First-principles data

At the hybrid DFT (HSE06) level, Cr3AgSe8 in C2/m (FM spin arrangement) shows a net magnetic moment μ of 0.28 μ_B/atom.
At the mBEEF level, Eu2Cu2SiGe in P-6m2 shows a net magnetic moment μ of 2.24 μ_B/atom.